DFT results

[PET-OMAD-S (machine-learned potential)] tetragonal SrPtPdGa2 in I-4m2 (remark: doubtful: it relaxed to a cell whose proportions differ from the given one's by over 8%): unit-cell volume (10 atoms) = 195.6 Å³
[AM05] tetragonal CaAl2ZrO6 in P4/mmm: volume of the unit cell = 97.31 Å³, number of atoms in the cell = 10, volume per atom = 9.731 Å³
[HSEsol] CdIn2SnAs4 in I-42m: unit cell volume = 440.8 Å³, number of atoms in the cell = 16
[HSE] tetragonal SrZnBiF in P4/nmm: unit-cell volume (8 atoms) = 184.7 Å³